Calculated properties

| compound | space group | functional | result |
|---|---|---|---|
| manganese iron germanide Mn₂FeGe | F-43m | r²SCAN | real relative permittivity (n² − k²) at 633 nm 5.2; absorptive part ε_2 of the complex permittivity for 633 nm light 24 |
| platinum gallium oxide PtGa₈O₈ | Fm-3m | r²SCAN | number of electrons in occupied 5d states per Pt atom 8.8; occupied Pt 5d band centre relative to the VBM -2.85 eV; number of electrons in occupied 4s states per Ga atom 0.8; occupied Ga 4s band centre relative to the VBM -5.32 eV; number of electrons in occupied 4p states per Ga atom 1.1; occupied Ga 4p band centre relative to the VBM -3.69 eV |
| Fm-3m BaO(100)/Fm-3m RbH(100), lattice match 2 | - | r2SCAN+rVV10 | work of separation 0.222 J/m^2; shortest interfacial contact distance 3.15 Å; interface dipole barrier 0.327 eV |
| barium indium bismuth phosphide Ba₂InBiP | P2₁/m | r2SCAN+rVV10 | perceptual lightness L* 65; CIELAB a* 0.00; CIELAB b* -3; C* 3 |